Simulation summary

Ta2Si (I4/mmm) was studied in HSE, where its volume of the conventional unit cell equals 98.39 Å³ and its number of atoms in the cell equals 6.
LaBi2O3 (P-3m1) was studied in r2SCAN+rVV10, where its unit-cell volume (Z = 2) equals 258.2 Å³.